When Mg3Zn4S7 (space group No. 160) is calculated with r²SCAN (remark: doubtful), the lattice thermal conductivity κL along c at 300 K is 11.19 W/m·K.